{"compound": "ordered CdTe₀.₅Se₀.₂₅S₀.₂₅", "space_group": "I4̄2m, no. 121", "method": "r2SCAN+rVV10 and r2SCAN", "Fröhlich coupling constant α for electrons": 0.352, "stabilisation energy of the electron polaron [meV]": 9.0, "electron-polaron mass m_pol [m0]": 0.11, "hole–LO-phonon Fröhlich coupling αh": 0.803, "polaronic binding energy of a hole [meV]": 21, "hole-polaron mass m_pol [m0]": 0.56}
{"compound": "HfZr2N3", "space_group": "P-3m1", "method": "r²SCAN", "intrinsic resistivity at 300 K [μΩ cm]": 17.0}
{"compound": "LaIr₂Ga₂", "space_group": "I4/mmm, no. 139", "method": "r²SCAN", "formation energy [eV per atom]": -0.82}
{"compound": "Cs3NaNp3S8", "space_group": "R-3m", "method": "r2SCAN+rVV10", "S 3p-band center vs. VBM (occupied states) [eV]": -1.90}
{"compound": "AcCuIrO₅", "space_group": "P1̄, no. 2", "method": "r²SCAN", "Curie–Weiss temperature [K]": -151}
{"compound": "AuBe5-type HfNi₅", "method": "r²SCAN", "hafnium electric field gradient (Vzz) [×10²¹ V/m²]": 0.00}
{"compound": "Hf₅Co₂", "space_group": "C2/c, no. 15", "method": "r²SCAN", "calculated Eg [eV]": 0.00}
{"compound": "Ag₂ZnF₅(010) slab", "space_group": "Cmcm, no. 63", "system": "d_slab = 10.8 Å", "method": "LDA", "work function φ [eV]": 7.56}
{"compound": "Zn₃(OH)₂F₄", "space_group": "Pnnm, no. 58", "method": "r²SCAN", "formation energy [eV per atom]": -2.02}
{"compound": "Ba₅Re₃O₁₅Cl", "space_group": "P6₃cm, no. 185", "system": "chlorine self-interstitial, at the chemical potential limit most favorable to the defect", "method": "r2SCAN with HSE06 band edges", "formation energy (charge 0, Fermi level at VBM) [eV]": 2.62, "formation energy (charge -1, Fermi level at VBM) [eV]": 4.57}
{"compound": "AlSiP", "space_group": "R3m", "method": "phonons at Γ and the response to a field (r2SCAN)", "εs (AMSET input)": 10.5, "effective polar phonon frequency in energy units [meV]": 57}
{"compound": "V₂SnC MAX phase", "space_group": "P6₃/mmc, no. 194", "system": "double counting: fixed, bands: r2scan, kelvin: 600", "method": "r2SCAN+DMFT at 600 K with a fixed double counting", "proportion of states on the magnetic ions at the poorer edge of the DMFT band gap, defined as 0 if the gap is absent or set by a broad band [%]": 0.00}
{"compound": "Ge2SnS2Se", "space_group": "P3m1", "method": "PET-OMat-S (machine-learned potential)", "polycrystalline shear modulus in the Voigt-Reuss-Hill approximation [GPa]": 19.26, "Young's modulus E in the Hill approximation [GPa]": 48.71, "stiffness matrix element C11 [GPa]": 76.78, "stiffness matrix element C12 [GPa]": 21.89, "stiffness matrix element C13 [GPa]": 26.80, "stiffness matrix element C33 [GPa]": 32.77}
{"compound": "Na₄Zn₂FeCuF₁₂", "space_group": "Cm, no. 8", "method": "PBEsol", "formation energy [eV per atom]": -2.32}
{"compound": "BaMgSnS₄", "space_group": "Fdd2, no. 43", "method": "r2SCAN+rVV10", "formation energy [eV per atom]": -1.45}
{"compound": "Mg(VO)₂(PO₄)₂·4H₂O", "space_group": "I4/m, no. 87", "method": "r2SCAN+U", "valence band effective density of states Nv at 300 K [per cm³]": 2.2e+20, "valence-band separation Ev1 − Ev2 within the VBM spin channel [eV]": 0.05, "energy distance to the opposite-spin VBM [eV]": 1.17}